First-principles data

Compound, Space group, Case, Functional, Electronic relative permittivity εel provided to AMSET
In₂Ga₂SiTe₄, C2, "temperature: 600, bands: hse06, carriers: electrons, doping: 19", perturbation theory (r2SCAN), 10.0
AgCd2AlS4, I-42m, -, perturbation theory (r2SCAN), 5.3
Lu₂Se₂S, Immm, -, perturbation theory (r2SCAN), 6.6
Ga2Te5, Cmc21, -, perturbation theory (r2SCAN), 13.0
Sr₄BiAsO, I4mm, -, perturbation theory (r2SCAN), 7.3
Mg₄Sb₂Te, R3̄m, "temperature: 300, bands: hse06, carriers: electrons, doping: 19", perturbation theory (r2SCAN), 10.0
Ag2AuSn5P6, I-42m, "temperature: 900, bands: hse06, carriers: electrons, doping: 19", perturbation theory (r2SCAN), 17.4